With DFT-LDA, we obtain for rhombohedral Al$_3$Ga$_2$P$_5$ (space group R3m, #160) (+3.6% uniaxial strain along [11-20]) a directional harmonic mean hole mass ⟨1/m$_h$*⟩⁻¹ of 0.262 m₀.
Calculations on monoclinic C$_{28}$H$_{14}$O$_6$ (space group P2$_1$/c, #14) (at 2 GPa) with rVV10 (remark: doubtful: the cell isn't fully relaxed) yield a directional harmonic mean hole mass ⟨1/m$_h$*⟩⁻¹ of 2.157 m₀.
With rev-vdW-DF2, we obtain for orthorhombic SiCl$_3$At (space group Pmn2$_1$, #31) (remark: doubtful) a directional harmonic mean hole mass ⟨1/m$_h$*⟩⁻¹ of 5.492 m₀.
With r2SCAN meta-GGA, we obtain for rhombohedral Zn$_3$MgSe$_3$Te (space group R3m, #160) a directional harmonic mean hole mass ⟨1/m$_h$*⟩⁻¹ of 0.312 m₀.
Calculations on monoclinic VCa$_2$O$_3$ (space group C2/m, #12) with DFT (PBEsol) (remark: doubtful) yield a directional harmonic mean hole mass ⟨1/m$_h$*⟩⁻¹ of 6.639 m₀.
Calculations on orthorhombic Hf$_4$N$_4$SO (space group Cmmm, #65) with DFT (PBEsol) (remark: doubtful) yield a directional harmonic mean hole mass ⟨1/m$_h$*⟩⁻¹ of 0.604 m₀.
Calculations on Rb2KCu3P2 (space group R-3m, #166) with DFT (PBEsol) yield a directional harmonic mean hole mass ⟨1/m$_h$*⟩⁻¹ of 1.100 m₀, a polycrystalline shear modulus in the Voigt-Reuss-Hill approximation of 9.39 GPa, a modulus of elasticity (Hill average) of 25.29 GPa, a C11 of 43.48 GPa and a C12 of 12.97 GPa.
With TASK, we obtain for monoclinic As$_4$Se$_4$Br$_3$Cl (space group Cm, #8) a directional harmonic mean hole mass ⟨1/m$_h$*⟩⁻¹ of 0.898 m₀.
Calculations on monoclinic PbSnGe$_4$S$_2$Te$_4$ (space group Cm, #8) with r2SCAN meta-GGA yield a directional harmonic mean hole mass ⟨1/m$_h$*⟩⁻¹ of 0.244 m₀, a polycrystalline shear modulus in the Voigt-Reuss-Hill approximation of 20.29 GPa, a modulus of elasticity (Hill average) of 50.07 GPa, a Γ-point frequency of the computational cell's topmost phonon branch of 219.4 cm⁻¹, an energy relative to the composition-weighted average of SnGe$_2$STe$_2$ and PbGe$_2$STe$_2$ in their P3m1 forms of -2.238 meV/atom and a Poisson's ratio from the Hill-averaged bulk and shear moduli of 0.234.
With DFT (PBEsol), we obtain for monoclinic Al$_2$Si$_2$AsP (space group Cm, #8) a directional harmonic mean hole mass ⟨1/m$_h$*⟩⁻¹ of 0.263 m₀, a polycrystalline shear modulus in the Voigt-Reuss-Hill approximation of 47.21 GPa, a modulus of elasticity (Hill average) of 118.9 GPa, a Γ-point frequency of the computational cell's topmost phonon branch of 479.6 cm⁻¹, an energy relative to the composition-weighted average of AlSiP and AlSiAs in their P3m1 forms of 1.148 meV/atom and a Poisson's ratio from the Hill-averaged bulk and shear moduli of 0.259.
With DFT (PBEsol), we obtain for rhombohedral Zn$_4$HgTe$_5$ (space group R3m, #160) a directional harmonic mean hole mass ⟨1/m$_h$*⟩⁻¹ of 0.149 m₀.
Calculations on tetragonal Na$_2$GeMoN$_4$ (space group I$\bar{4}$, #82) with r2SCAN-L yield a directional harmonic mean hole mass ⟨1/m$_h$*⟩⁻¹ of 2.045 m₀.
Calculations on rhombohedral LuK$_2$RbBr$_6$ (space group R3, #146) with DFT (PBEsol) (remark: doubtful) yield a directional harmonic mean hole mass ⟨1/m$_h$*⟩⁻¹ of 7.126 m₀.
Calculations on orthorhombic As$_2$S$_5$ (space group Fdd2, #43) with DFT-LDA yield a directional harmonic mean hole mass ⟨1/m$_h$*⟩⁻¹ of 0.621 m₀, a polycrystalline shear modulus in the Voigt-Reuss-Hill approximation of 8.46 GPa, a modulus of elasticity (Hill average) of 21.50 GPa, a Poisson's ratio from the Hill-averaged bulk and shear moduli of 0.271 and an isotropic aggregate V$_P$ of 2.986 km s⁻¹. Experiment gives As2S5 (amorphous) a longitudinal speed of sound of 2.22 km/s.
With r2SCAN meta-GGA, we obtain for orthorhombic KCO$_2$H (space group Cmcm, #63) (+1% biaxial strain in the (100) plane) a directional harmonic mean hole mass ⟨1/m$_h$*⟩⁻¹ of 2.486 m₀, a median photon energy of the optical transitions of 12.99 eV, a ΔE vs. the undeformed cell of 0.071 meV/atom and an average of the two in-plane principal stresses (tension taken as positive) of 0.315 GPa.
With r2SCAN meta-GGA, we obtain for rhombohedral AgSr$_2$O$_2$I (space group R$\bar{3}$m, #166) a directional harmonic mean hole mass ⟨1/m$_h$*⟩⁻¹ of 0.729 m₀ and a median photon energy of the optical transitions of 7.213 eV.
With TM, we obtain for Mg4N2BrI (space group R-3m) a directional harmonic mean hole mass ⟨1/m$_h$*⟩⁻¹ of 0.375 m₀.
Calculations on hexagonal ZrCuLa$_3$S$_7$ (space group P6$_3$, #173) (+2.4% biaxial strain in the (10-10) plane) with r2SCAN+SOC yield a directional harmonic mean hole mass ⟨1/m$_h$*⟩⁻¹ of 1.793 m₀.
Calculations on tetragonal SnHfO$_4$ (space group P$\bar{4}$m2, #115) (at 3 GPa) with MS2 yield a directional harmonic mean hole mass ⟨1/m$_h$*⟩⁻¹ of 1.464 m₀.
With r2SCAN+rVV10, we obtain for triclinic C$_4$H$_8$N$_{10}$O$_8$ (space group P$\bar{1}$, #2) (-0.8% biaxial strain in the (010) plane) (remark: doubtful) a directional harmonic mean hole mass ⟨1/m$_h$*⟩⁻¹ of 5.391 m₀.
With r2SCAN meta-GGA, we obtain for monoclinic ScLa$_3$N$_2$O$_3$ (space group Cm, #8) (remark: doubtful) a directional harmonic mean hole mass ⟨1/m$_h$*⟩⁻¹ of 2.084 m₀.
With DFT (PBEsol), we obtain for Ba2Bi2O2TeS2 (space group C2/m) (remark: doubtful) a directional harmonic mean hole mass ⟨1/m$_h$*⟩⁻¹ of 0.564 m₀.
Calculations on triclinic In$_3$ZnAsTe$_4$ (space group P1, #1) with r2SCAN meta-GGA yield a directional harmonic mean hole mass ⟨1/m$_h$*⟩⁻¹ of 0.231 m₀.
Calculations on rhombohedral MnPbZnMgO$_6$ (space group R3, #146) with DFT-LDA yield a directional harmonic mean hole mass ⟨1/m$_h$*⟩⁻¹ of 5.746 m₀ and a highest spin moment of any atom of 2.362 Bohr magnetons.
With WC, we obtain for monoclinic Cd$_2$Be$_2$Se$_3$S (space group Cm, #8) a directional harmonic mean hole mass ⟨1/m$_h$*⟩⁻¹ of 0.336 m₀.
Calculations on trigonal HgCdBeTe$_3$ (space group P3m1, #156) with r2SCAN meta-GGA yield a directional harmonic mean hole mass ⟨1/m$_h$*⟩⁻¹ of 0.187 m₀, a polycrystalline shear modulus in the Voigt-Reuss-Hill approximation of 16.95 GPa, a modulus of elasticity (Hill average) of 45.09 GPa, a C11 of 64.81 GPa and a C12 of 31.70 GPa.
Calculations on monoclinic Sn$_2$Be$_2$P$_3$As (space group C2, #5) with HLE17 yield a directional harmonic mean hole mass ⟨1/m$_h$*⟩⁻¹ of 0.268 m₀.
Calculations on monoclinic Mo$_4$MgCa$_3$O$_{16}$ (space group C2, #5) (+3% shear strain between [001] and [010]) with DFT (PBEsol) yield a directional harmonic mean hole mass ⟨1/m$_h$*⟩⁻¹ of 3.282 m₀, a ΔE vs. the undeformed cell of -0.354 meV/atom and a stress in shear of -0.169 GPa.
With HSE06 hybrid DFT, we obtain for orthorhombic AuCsTe (space group Cmcm, #63) a directional harmonic mean hole mass ⟨1/m$_h$*⟩⁻¹ of 0.695 m₀.
With r2SCAN meta-GGA, we obtain for trigonal Sr$_2$BaO$_3$ (space group P$\bar{3}$m1, #164) (remark: doubtful) a directional harmonic mean hole mass ⟨1/m$_h$*⟩⁻¹ of 1.161 m₀.
With r2SCAN meta-GGA, we obtain for In3GaAl2As6 (space group P3m1) a directional harmonic mean hole mass ⟨1/m$_h$*⟩⁻¹ of 0.130 m₀.
With optPBE-vdW, we obtain for trigonal Au$_3$RbTe$_2$ (space group P$\bar{3}$m1, #164) (remark: doubtful: it relaxed to a cell whose proportions differ from the given one's by over 8%) a directional harmonic mean hole mass ⟨1/m$_h$*⟩⁻¹ of 0.693 m₀, a polycrystalline shear modulus in the Voigt-Reuss-Hill approximation of 4.67 GPa, a modulus of elasticity (Hill average) of 12.50 GPa, a C11 of 17.23 GPa and a C12 of 10.63 GPa.